r2SCAN meta-GGA predicts that Hf₄CO [Pmm2] has a conventional cell volume (24 atoms) of 378.5 Å³.
r2SCAN meta-GGA gives manganese monosilicide [P2₁/c] a conventional cell volume of 93.76 Å³ and a number of atoms in the cell of 8.
DFT (PBEsol) predicts that the Cs-Ag-Au-Bi compound Cs₄AgAuBi₂ [C2/m] has a conventional cell volume (16 atoms) of 673.0 Å³.
AM05 predicts that the Mg-Ti-Cu-Zn compound MgTiCuZn [F4̄3m] has a conventional cell volume (16 atoms) of 238.2 Å³ and a volume per atom of 14.89 Å³.
DFT (PBE) predicts that Ta3MoB4 [Pmm2] has a conventional cell volume (Z = 1) of 88.88 Å³.
r2SCAN+rVV10 gives the cesium titanium iodide CsTiI₃ [P6₃/mmc] a conventional cell volume of 388.5 Å³ and a number of atoms in the cell of 10.
DFT (PBEsol) predicts that Ni3H2Se [P4/nmm] has a conventional cell volume (Z = 2) of 117.7 Å³ and a volume per atom of 9.810 Å³.
HSE06+D3 gives W₂KO₄F₅ [P2/c] a conventional cell volume (24 atoms) of 343.0 Å³.
DFT (PBEsol) gives the Sc-Al compound Sc₂Al [P6₃/mmc] a conventional cell volume of 124.2 Å³ and a number of atoms in the cell of 6.
r2SCAN meta-GGA predicts that Li2La2Pr4Ga [I4/mmm] has a conventional cell volume of 559.3 Å³ and a number of formula units Z of 2.
BEEF-vdW gives NiCo2 [Fd-3m] a conventional cell volume of 280.7 Å³ and a number of formula units Z of 8.
r2SCAN+D3(BJ) gives AsI3 [R-3] a conventional cell volume (hexagonal axes, 24 atoms) of 925.7 Å³ and a volume per atom of 38.57 Å³.
PET-MAD-S 1.6 (machine-learned potential) gives titanium monosilicide [Pm3̄m] a conventional cell volume of 29.14 Å³ and a number of formula units Z of 1.
r2SCAN meta-GGA predicts that the Ti-Rh compound TiRh₄ [I4/m] has a conventional cell volume of 139.8 Å³ and a number of formula units Z of 2.
r2SCAN+D4 gives Al₂CdZnAg₄Te₈ [C2] a conventional cell volume of 981.1 Å³ and a number of formula units Z of 2.
PET-MAD-S 1.6 (machine-learned potential) gives the cesium lithium arsenide CsLi₂As [R3̄m] a conventional cell volume (hexagonal axes) of 327.9 Å³ and a number of formula units Z of 3.
r2SCAN meta-GGA predicts that Sm₂OSF₂ [P6₃/m] has a conventional cell volume of 588.6 Å³ and a number of atoms in the cell of 36.
r2SCAN meta-GGA predicts that SnKPBr₂ [P6̄m2] has a conventional cell volume (5 atoms) of 159.9 Å³ and a volume per atom of 31.98 Å³.
CHGNet 0.3.0 (machine-learned potential) gives the palladium cobalt copper oxide Pd₂CoCuO₄ [P2/m] a conventional cell volume (8 atoms) of 89.27 Å³.
PET-MAD-S 1.6 (machine-learned potential) predicts that the Pt-Sn compound Pt₄Sn [I4/m] has a conventional cell volume of 161.7 Å³, a number of formula units Z of 2 and a volume per atom of 16.17 Å³.
r2SCAN meta-GGA predicts that the ytterbium mercury oxide Yb₂HgO₄ [C2/m] has a conventional cell volume of 397.0 Å³ and a number of atoms in the cell of 28.
r2SCAN meta-GGA gives the Ti-Mo-Ru compound Ti₂MoRu [P4/mmm] a conventional cell volume (4 atoms) of 59.96 Å³.
MACE-MPA-0+D3(BJ) (machine-learned potential) predicts that tetragonal sodium niobate [P4/mbm] has a conventional cell volume (Z = 2) of 121.9 Å³.
r2SCAN meta-GGA gives the molybdenum cobalt carbide Mo₃Co₃C [Fd3̄m] a conventional cell volume (112 atoms) of 1351 Å³.